Calculated properties

r2SCAN gives ZnHfZr in #107 a cell volume V (Z = 2) of 119.8 Å³.
r2SCAN gives Pd₂NbTa in #47 a cell volume of 64.28 Å³ and a number of formula units Z of 1.